r2SCAN meta-GGA gives CsAgAc2F8 [No. 10] an electron density of states mass of 0.72 m_e, an effective density of conduction states at 300 K of 1.5e+19 per cm³, a distance to the next conduction band of 2.24 eV, a hole mass of 26 m_e, a hole density of states mass of 14 m_e and an effective density of valence states at 300 K of 1.4e+21 per cm³.